Calculated properties

Formula  Space group  Method  Result
vanadium molybdenum oxide V2Mo2O7  P-1  r2SCAN meta-GGA  unit cell volume (22 atoms) 230.3 Å³; volume per atom 10.47 Å³
yttrium titanium fluoride YTiF6  Fm-3m  PET-OMat-S (machine-learned potential)  unit cell volume 580.6 Å³; number of atoms in the cell 32
BaAu2 intermetallic  P6/mmm  r2SCAN meta-GGA  unit cell volume 85.17 Å³; number of formula units Z 1
niobium iron boride NbFeB  Fmmm  PET-OMat-S (machine-learned potential)  unit cell volume (24 atoms) 276.1 Å³
ordered Ba2Sn0.5Ge0.5  C2/c  r2SCAN meta-GGA  unit cell volume 1081 Å³; number of atoms in the cell 24
molybdenum iron boride MoFe2B4  Immm  r2SCAN meta-GGA  unit cell volume (Z = 2) 117.2 Å³
Be2NiMnAl2O8  P21/m  r2SCAN+U  unit cell volume 239.1 Å³; number of formula units Z 2
hafnium molybdenum germanide HfMoGe2  Imm2  PET-OMat-S (machine-learned potential)  unit cell volume 146.9 Å³; number of formula units Z 2
InGaAl2P4  P-4m2  DFT (PBEsol)  unit cell volume (8 atoms) 172.1 Å³; volume per atom 21.51 Å³
InAl3AsBi3  R3m  PET-OMAD-S (machine-learned potential)  unit cell volume (hexagonal axes) 740.3 Å³; number of atoms in the cell 24; volume per atom 30.85 Å³
CuNb3O8  P21/c  r2SCAN meta-GGA  unit cell volume 554.9 Å³; number of formula units Z 4
potassium nickel cobalt chloride K2NiCoCl6  P21/m  r2SCAN+U+rVV10  unit cell volume (20 atoms) 446.4 Å³; volume per atom 22.32 Å³
indium aluminum arsenide InAl3As4  R3m  SevenNet-l3i5 (machine-learned potential)  unit cell volume (hexagonal axes) 602.9 Å³; number of formula units Z 3; volume per atom 25.12 Å³
NbNi2In intermetallic  Fm-3m  r2SCAN+rVV10  unit cell volume 229.1 Å³; number of atoms in the cell 16
indium gold zirconium telluride InAuZrTe3  Cmcm  PET-OMat-S (machine-learned potential)  unit cell volume (Z = 4) 690.8 Å³
Co2Ge2Si  P-3m1  MACE-MPA-0 (machine-learned potential)  unit cell volume (5 atoms) 65.26 Å³
Fe3PtNi2 intermetallic  P4/mmm  DFT (PBEsol)  unit cell volume (Z = 1) 70.54 Å³
dysprosium hafnium sulfide Dy2HfS5  Pnma  r2SCAN meta-GGA  unit cell volume 644.2 Å³; number of atoms in the cell 32
BaNi2Si2  C2/m  optB86b-vdW  unit cell volume 194.0 Å³; number of atoms in the cell 10; volume per atom 19.40 Å³
Cd2SeS  P-4m2  Stillinger-Weber (force field)  unit cell volume (4 atoms) 104.9 Å³
InAuP2O6  C2  PBE+D3(BJ)  unit cell volume (Z = 2) 294.3 Å³
copper indium antimonide Cu2In3Sb2  C2/m  HSE06 hybrid DFT  unit cell volume (Z = 2) 313.7 Å³
Mg2Al2Te2S3  P-3m1  r2SCAN+rVV10  unit cell volume 215.6 Å³; number of atoms in the cell 9; volume per atom 23.96 Å³
AsTe  Fm-3m  r2SCAN+rVV10  unit cell volume (Z = 4) 202.8 Å³